DFT results

We ran r²SCAN on monoclinic CsRbGeO<sub>3</sub> (No. 12) and found that its field gradient Vzz (Cs) is 4.03 ×10²¹ V/m², its field gradient's asymmetry (Cs) is 0.38, its quadrupole coupling size (Cs) is 0.334 MHz, its highest NQR line (Cs) is 0.071 MHz, its field gradient Vzz (Rb) is -3.50 ×10²¹ V/m² and its field gradient's asymmetry (Rb) is 0.20.

We ran r²SCAN+U on monoclinic K<sub>3</sub>CdPu<sub>2</sub>O<sub>9</sub> (No. 8) and found that its field gradient Vzz (Cd) is 0.86 ×10²¹ V/m² and its field gradient's asymmetry (Cd) is 0.13.

When trigonal CdRhIO<sub>6</sub> (No. 163) is calculated with r²SCAN, the field gradient Vzz (Cd) is -2.52 ×10²¹ V/m², the field gradient's asymmetry (Cd) is 0.00, the field gradient Vzz (Rh) is -1.00 ×10²¹ V/m², the field gradient's asymmetry (Rh) is 0.00, the field gradient Vzz (I) is 6.98 ×10²¹ V/m² and the field gradient's asymmetry (I) is 0.00.

We ran r²SCAN+U on monoclinic EuCu(CO<sub>3</sub>)<sub>2</sub> (No. 15) and found that its field gradient Vzz (Cu) is -1.26 ×10²¹ V/m², its field gradient's asymmetry (Cu) is 0.83, its quadrupole coupling size (Cu) is 6.71 MHz, its highest NQR line (Cu) is 3.72 MHz, its field gradient Vzz (C) is 2.91 ×10²¹ V/m² and its field gradient's asymmetry (C) is 0.21.

We ran r²SCAN+U on rhombohedral CdMn<sub>2</sub>SnO<sub>6</sub> (No. 146) and found that its field gradient Vzz (Cd) is 6.70 ×10²¹ V/m², its field gradient's asymmetry (Cd) is 0.00, its field gradient Vzz (Sn) is 5.31 ×10²¹ V/m² and its field gradient's asymmetry (Sn) is 0.00.

When CuNbF6 (P-31c) is calculated with r²SCAN, the field gradient Vzz (Cu) is -0.015 ×10²¹ V/m², the field gradient's asymmetry (Cu) is 0.00, the quadrupole coupling size (Cu) is 0.078 MHz, the highest NQR line (Cu) is 0.039 MHz, the field gradient Vzz (Nb) is -0.32 ×10²¹ V/m² and the field gradient's asymmetry (Nb) is 0.00.

When SrPt5Ge2 (Immm) is calculated with r²SCAN, the field gradient Vzz (Sr) is 3.90 ×10²¹ V/m², the field gradient's asymmetry (Sr) is 0.14, the quadrupole coupling size (Sr) is 28.8 MHz, the highest NQR line (Sr) is 4.79 MHz and the field gradient Vzz (Ge) is 9.79 ×10²¹ V/m².

We ran r²SCAN+U on rhombohedral KFe<sub>3</sub>(SO<sub>4</sub>)<sub>2</sub>(OH)<sub>6</sub> (No. 166) and found that its field gradient Vzz (K) is -1.68 ×10²¹ V/m², its field gradient's asymmetry (K) is 0.02, its quadrupole coupling size (K) is 2.45 MHz, its highest NQR line (K) is 1.23 MHz, its field gradient Vzz (Fe) is 6.82 ×10²¹ V/m² and its field gradient's asymmetry (Fe) is 0.26.

We ran r²SCAN on tetragonal MgRhIr<sub>2</sub>B (No. 123) and found that its field gradient Vzz (Mg) is -0.33 ×10²¹ V/m², its field gradient's asymmetry (Mg) is 0.00, its quadrupole coupling size (Mg) is 1.57 MHz, its highest NQR line (Mg) is 0.472 MHz and its field gradient's asymmetry (Rh) is 0.00.

We ran r²SCAN on tetragonal Pd<sub>4</sub>CuAu<sub>4</sub> (No. 139) and found that its field gradient Vzz (Cu) is 0.79 ×10²¹ V/m² and its field gradient's asymmetry (Cu) is 0.00.

We ran r²SCAN on monoclinic Sc<sub>4</sub>FeIr (No. 15) and found that its field gradient Vzz (Fe) is -3.74 ×10²¹ V/m² and its field gradient's asymmetry (Fe) is 0.08.

We ran r²SCAN+U on tetragonal Ba<sub>4</sub>Nd<sub>2</sub>Cu<sub>2</sub>O<sub>9</sub> (No. 118) and found that its field gradient Vzz (Ba) is -13.0 ×10²¹ V/m², its field gradient's asymmetry (Ba) is 0.79, its quadrupole coupling size (Ba) is 74.2 MHz, its highest NQR line (Ba) is 40.8 MHz, its field gradient Vzz (Cu) is -7.63 ×10²¹ V/m² and its field gradient's asymmetry (Cu) is 0.06.

We ran r²SCAN on V2ZnC (P63/mmc) and found that its field gradient Vzz (V) is 1.70 ×10²¹ V/m², its field gradient's asymmetry (V) is 0.00, its quadrupole coupling size (V) is 2.13 MHz, its highest NQR line (V) is 0.457 MHz, its field gradient Vzz (Zn) is -6.84 ×10²¹ V/m² and its field gradient's asymmetry (Zn) is 0.00.

When tetragonal Sr<sub>6</sub>ZnGa (No. 139) is calculated with r²SCAN, the field gradient Vzz (Zn) is -1.45 ×10²¹ V/m², the field gradient's asymmetry (Zn) is 0.00, the quadrupole coupling size (Zn) is 4.29 MHz, the highest NQR line (Zn) is 1.29 MHz, the field gradient Vzz (Ga) is 0.94 ×10²¹ V/m² and the field gradient's asymmetry (Ga) is 0.00.

We ran r²SCAN on orthorhombic Ca<sub>8</sub>Al<sub>2</sub>Sn (No. 71) and found that its field gradient Vzz (Al) is 1.33 ×10²¹ V/m², its field gradient's asymmetry (Al) is 0.93, its quadrupole coupling size (Al) is 4.72 MHz, its highest NQR line (Al) is 1.26 MHz, its field gradient Vzz (Sn) is 6.95 ×10²¹ V/m² and its field gradient's asymmetry (Sn) is 0.16.

When Ca3LaRh (C2/m) is calculated with r²SCAN, the field gradient Vzz (La) is 14.2 ×10²¹ V/m², the field gradient's asymmetry (La) is 0.45, the quadrupole coupling size (La) is 70.6 MHz, the highest NQR line (La) is 14.8 MHz, the field gradient Vzz (Rh) is 15.1 ×10²¹ V/m² and the field gradient's asymmetry (Rh) is 0.60.

We ran r²SCAN on LaCoN3 (C2/m) and found that its field gradient Vzz (La) is -10.3 ×10²¹ V/m², its field gradient's asymmetry (La) is 0.41, its quadrupole coupling size (La) is 51.4 MHz, its highest NQR line (La) is 10.8 MHz, its field gradient Vzz (Co) is 2.90 ×10²¹ V/m² and its field gradient's asymmetry (Co) is 0.02.

When monoclinic C<sub>4</sub>H<sub>8</sub>ClNO<sub>2</sub>S (No. 14) is calculated with r²SCAN+rVV10, the field gradient Vzz (N) is -7.35 ×10²¹ V/m², the field gradient's asymmetry (N) is 0.31, the quadrupole coupling size (N) is 3.63 MHz, the highest NQR line (N) is 3.01 MHz, the field gradient Vzz (S) is 26.4 ×10²¹ V/m² and the field gradient's asymmetry (S) is 0.61.

We ran r²SCAN on orthorhombic LaRhAg (No. 51) and found that its field gradient Vzz (La) is 3.52 ×10²¹ V/m², its field gradient's asymmetry (La) is 0.24, its quadrupole coupling size (La) is 17.6 MHz, its highest NQR line (La) is 3.74 MHz, its field gradient Vzz (Rh) is 5.65 ×10²¹ V/m² and its field gradient's asymmetry (Rh) is 0.94.

We ran r²SCAN on YMg2Ru (Cmcm) and found that its field gradient Vzz (Ru) is 5.53 ×10²¹ V/m², its field gradient's asymmetry (Ru) is 0.72, its quadrupole coupling size (Ru) is 61.5 MHz and its highest NQR line (Ru) is 17.0 MHz.

We ran r²SCAN on tetragonal SrRhIrSi<sub>2</sub> (No. 119) and found that its field gradient Vzz (Si) is 2.02 ×10²¹ V/m² and its field gradient's asymmetry (Si) is 0.41.

When orthorhombic CsMnZrSe<sub>3</sub> (No. 63) is calculated with r²SCAN+rVV10, the field gradient Vzz (Cs) is 8.11 ×10²¹ V/m², the field gradient's asymmetry (Cs) is 0.39, the quadrupole coupling size (Cs) is 0.673 MHz, the highest NQR line (Cs) is 0.142 MHz, the field gradient Vzz (Mn) is -3.23 ×10²¹ V/m² and the field gradient's asymmetry (Mn) is 0.10.

We ran r²SCAN+rVV10 on rhombohedral Mn<sub>3</sub>PS<sub>8</sub> (No. 166) and found that its field gradient Vzz (Mn) is -1.38 ×10²¹ V/m², its field gradient's asymmetry (Mn) is 0.95, its quadrupole coupling size (Mn) is 11.0 MHz, its highest NQR line (Mn) is 2.95 MHz, its field gradient Vzz (P) is 0.166 ×10²¹ V/m² and its field gradient's asymmetry (P) is 0.00.

When orthorhombic Ni<sub>9</sub>GaB<sub>8</sub> (No. 63) is calculated with r²SCAN, the field gradient Vzz (Ga) is 3.05 ×10²¹ V/m², the field gradient's asymmetry (Ga) is 0.16, the quadrupole coupling size (Ga) is 12.6 MHz and the highest NQR line (Ga) is 6.34 MHz.